Computed values

| formula | symmetry | theory | result |
|---|---|---|---|
| K5Pr4Si4O16F | No. 82 | r2SCAN meta-GGA | maximum longitudinal piezoelectric coefficient e33* 0.05 C/m2; maximum longitudinal piezoelectric strain coefficient 0.7 pC/N; maximum shear piezoelectric coefficient d 5.4 pC/N; absolute value of the hydrostatic piezoelectric charge coefficient 0.0 pC/N; maximum longitudinal g coefficient 7.9 mV m/N; highest electromechanical coupling constant K² (thickness mode) 0.0 % |
| ScTaO4 (scandium tantalate) | No. 30 | r2SCAN meta-GGA | maximum longitudinal piezoelectric coefficient e33* 2.38 C/m2; maximum longitudinal piezoelectric strain coefficient 12.3 pC/N; maximum shear piezoelectric coefficient d 27.8 pC/N; absolute value of the hydrostatic piezoelectric charge coefficient 4.0 pC/N; maximum longitudinal g coefficient 48.7 mV m/N; highest electromechanical coupling constant K² (thickness mode) 8.1 % |
| Rb4CdV5O15Cl | No. 75 | r2SCAN meta-GGA | maximum longitudinal piezoelectric coefficient e33* 0.54 C/m2; maximum longitudinal piezoelectric strain coefficient 26.1 pC/N; maximum shear piezoelectric coefficient d 23.2 pC/N; absolute value of the hydrostatic piezoelectric charge coefficient 17.1 pC/N; maximum longitudinal g coefficient 352 mV m/N; highest electromechanical coupling constant K² (thickness mode) 14.2 % |
| Pb3ZrTi2O9 | No. 8 | r2SCAN meta-GGA | maximum longitudinal piezoelectric coefficient e33* 7.57 C/m2; maximum longitudinal g coefficient 214 mV m/N; highest electromechanical coupling constant K² (thickness mode) 49.1 %; highest thickness-shear piezoelectric coupling K² 62.8 % |
| CsNdP4O12 (cesium neodymium tetraphosphate) | No. 4 | r2SCAN meta-GGA | maximum longitudinal piezoelectric coefficient e33* 0.10 C/m2; maximum longitudinal piezoelectric strain coefficient 1.6 pC/N; maximum shear piezoelectric coefficient d 4.0 pC/N; absolute value of the hydrostatic piezoelectric charge coefficient 0.4 pC/N; maximum longitudinal g coefficient 29.3 mV m/N; highest electromechanical coupling constant K² (thickness mode) 0.2 % |
| Cu2WS4 | P-42m | r2SCAN+rVV10 and r2SCAN | maximum longitudinal piezoelectric coefficient e33* 0.05 C/m2; maximum longitudinal piezoelectric strain coefficient 1.9 pC/N; maximum shear piezoelectric coefficient d 3.7 pC/N; absolute value of the hydrostatic piezoelectric charge coefficient 0.0 pC/N; maximum longitudinal g coefficient 36.2 mV m/N; highest electromechanical coupling constant K² (thickness mode) 0.1 % |
| ScAsO3 | No. 160 | r2SCAN meta-GGA | maximum longitudinal piezoelectric coefficient e33* 0.98 C/m2; maximum longitudinal piezoelectric strain coefficient 13.4 pC/N; maximum shear piezoelectric coefficient d 27.6 pC/N; absolute value of the hydrostatic piezoelectric charge coefficient 4.3 pC/N; maximum longitudinal g coefficient 138 mV m/N; highest electromechanical coupling constant K² (thickness mode) 7.4 % |
| Sr2AlVO5 | No. 46 | r2SCAN+U and HSE06 | maximum longitudinal piezoelectric coefficient e33* 0.48 C/m2; maximum longitudinal piezoelectric strain coefficient 3.3 pC/N; maximum shear piezoelectric coefficient d 6.0 pC/N; absolute value of the hydrostatic piezoelectric charge coefficient 2.0 pC/N; maximum longitudinal g coefficient 32.6 mV m/N; highest electromechanical coupling constant K² (thickness mode) 1.1 % |